Compound & Functional & Density of electronic states g(E) within roughly 0.2 eV on either side of the Fermi level [states/eV per atom] \\
\hline
PdCoO$_{2}$ delafossite & HISS & 0.068 \\